Computed values

[PET-OMAD-S (machine-learned potential)] Sc₂C [Fd3̄m]: longitudinal wave speed c_L in a polycrystal = 6.291 km/s, transverse elastic wave velocity in the polycrystal = 3.537 km/s, elastic-constant Debye temperature T_D = 454.0 K
[PET-OMat-S+D3(BJ) (machine-learned potential)] Al₄GaN₃As₂ [P1]: longitudinal wave speed c_L in a polycrystal = 7.202 km/s, transverse elastic wave velocity in the polycrystal = 4.137 km/s, elastic-constant Debye temperature T_D = 561.1 K
[PET-OMAD-S (machine-learned potential)] In₅AlAs₂P₂Sb₂ [Pm]: longitudinal wave speed c_L in a polycrystal = 4.061 km/s, transverse elastic wave velocity in the polycrystal = 2.169 km/s, elastic-constant Debye temperature T_D = 236.6 K
[PET-OMat-S (machine-learned potential)] Si₃Sb₄ [P4̄3m]: longitudinal wave speed c_L in a polycrystal = 3.987 km/s, transverse elastic wave velocity in the polycrystal = 2.243 km/s, elastic-constant Debye temperature T_D = 242.8 K
[DFT (r2SCAN)] TiCoNi₂ [P4/mmm], on the lattice of TiNi2Pd: longitudinal wave speed c_L in a polycrystal = 5.436 km/s, transverse elastic wave velocity in the polycrystal = 3.181 km/s, elastic-constant Debye temperature T_D = 451.3 K
[rVV10] Cu2Br3Cl [Pm]: longitudinal wave speed c_L in a polycrystal = 2.732 km/s, transverse elastic wave velocity in the polycrystal = 1.429 km/s, elastic-constant Debye temperature T_D = 163.4 K
[PET-OMAD-S (machine-learned potential)] double perovskite Ba₂ScTaO₆: longitudinal wave speed c_L in a polycrystal = 6.239 km/s, transverse elastic wave velocity in the polycrystal = 3.627 km/s, elastic-constant Debye temperature T_D = 499.6 K
[SevenNet-l3i5 (machine-learned potential)] ScNi₄Co [F4̄3m]: longitudinal wave speed c_L in a polycrystal = 6.109 km/s, transverse elastic wave velocity in the polycrystal = 3.224 km/s, elastic-constant Debye temperature T_D = 462.6 K
[DFT-PBEsol] AgPbSb [F4̄3m]: longitudinal wave speed c_L in a polycrystal = 3.086 km/s, transverse elastic wave velocity in the polycrystal = 1.373 km/s, elastic-constant Debye temperature T_D = 154.5 K
[PET-MAD-S 1.6 (machine-learned potential)] CdYCu4 [F-43m]: longitudinal wave speed c_L in a polycrystal = 4.360 km/s, transverse elastic wave velocity in the polycrystal = 2.324 km/s, elastic-constant Debye temperature T_D = 312.1 K
[PET-OMat-S (machine-learned potential)] NbRuFeIn [F-43m]: longitudinal wave speed c_L in a polycrystal = 5.609 km/s, transverse elastic wave velocity in the polycrystal = 2.942 km/s, elastic-constant Debye temperature T_D = 392.5 K
[HSEsol] WRh₃ [Pm3̄m]: longitudinal wave speed c_L in a polycrystal = 6.291 km/s, transverse elastic wave velocity in the polycrystal = 3.506 km/s, elastic-constant Debye temperature T_D = 486.9 K
[DFT-PBEsol] Y₄Zr₃ScP₄ [C2/m]: longitudinal wave speed c_L in a polycrystal = 5.838 km/s, transverse elastic wave velocity in the polycrystal = 3.374 km/s, elastic-constant Debye temperature T_D = 410.2 K
[DFT-PBEsol] ZrNiSi [C2/m]: longitudinal wave speed c_L in a polycrystal = 6.332 km/s, transverse elastic wave velocity in the polycrystal = 3.257 km/s, elastic-constant Debye temperature T_D = 443.6 K